Simulation summary

| Formula | Symmetry | Method | Energy above the hull (EAH) [meV per atom] | Cohesion energy [eV atom⁻¹] | D(E$_F$) [per eV per atom] | Bare linear specific-heat coefficient γ$_b$ [mJ/(mol K²)] | Volumetric mass density [g cm⁻³] |
|---|---|---|---|---|---|---|---|
| ZrCoBC | P4/nmm | r²SCAN | 17 | 6.69 | 0.23 | 2.20 | 6.81 |